We ran PET-OMAD-S (machine-learned potential) on ZnHgSTe (Pmm2) and found that its conventional cell volume is 209.9 Å³ and its number of formula units Z is 2. We ran mBEEF on delta′-NbN (P63/mmc) and found that its conventional cell volume is 41.95 Å³ and its number of atoms in the cell is 4.